r2SCAN+rVV10 gives AgSn2Se3 (P-3m1, trigonal) a magnetic moment of 0.00 μB/formula unit.
r2SCAN+rVV10 gives SnTe3 (P-3m1, trigonal) a magnetic moment of 0.00 μB/formula unit.